Simulation summary

(0001)-oriented Br1 N1 Sr2 surface (R-3m), terminated by a half-occupied layer of Br, with Sr beneath, from the bulk band edges by DFT (r2SCAN) -> surface ionization potential 5.3 eV
HfSiS(001) on BeS(100) by r²SCAN+rVV10 -> closest atomic contact across the interface 2.27 angstrom, interfacial dipole -0.41 eV
Mo0.75Nb0.25Pt (Pmma), chemically disordered alloy by DFT (r2SCAN) -> energy of mixing -11.2 meV per atom, regular-solution coefficient of the mixing energy -0.119 eV per shared site, net spin magnetization 0.00 Bohr magnetons per atom, crystal density 15.67 g cm⁻³, excess volume relative to Vegard's law -0.2 %
Cd1 Pb1 Zr6 (P4/nmm), superlattice period 2 + 2 by DFT (r2SCAN) -> enthalpy of formation -0.2 eV/atom
Al2 C4 Ti3 V3 (P-3m1) by PET-MAD-S 1.6 (machine-learned potential) -> min. optical phonon freq. at Γ (imag. as negative) 82.20 1/cm
Co1 Ni2 Ti3 (P-3m1) by DFT (r2SCAN) -> mean Bader charge on titanium atoms 1.30 e, mean Bader charge on cobalt atoms -1.28 e, mean Bader charge on nickel atoms -1.31 e
Al2 Dy1 Si2 (P-3m1) by DFT (r2SCAN) -> Dy 5d contribution to N(E_F) in states per eV per Dy atom 0.68, Al 3p contribution to N(E_F) in states per eV per Al atom 0.13, Si 3p contribution to N(E_F) in states per eV per Si atom 0.10
Mg5Tl2In12Si5As4P20 (I-42m) by DFT (r2SCAN) -> crystal density 4.25 g cm⁻³, formation energy ΔE_cp relative to the most competing phases 27 meV per atom, E_coh per atom 3.39 eV/atom
BaNd2PdO5 (P4/mbm) by DFT (r2SCAN) -> mean force-constant self-term for Ba 73 N/m, mean force-constant self-term for Nd 218 N/m, mean force-constant self-term for Pd 387 N/m, mean force-constant self-term for O 156 N/m
Mn5Si3-type Zr5Si3 (P63/mcm), Ag substituting for Zr (8-fold site), 1 in 20 by AM05 (remark: doubtful: it includes the strain energy of another functional's geometry) -> energy of substitution 2.1 eV
F1 O2 V1 (P1) by DD-r²SCANH -> minimum direct energy gap less the fundamental gap with the dielectric-dependent hybrid DD-r²SCANH 0.00 eV
HfTi2Ni (P4/mmm) by DFT (r2SCAN) -> optical absorption per unit volume of a small spherical particle in water between 400 and 700 nm 15 μm²/μm³, optical absorption per unit volume of a small spherical particle in water between 700 and 1350 nm 4.3 μm²/μm³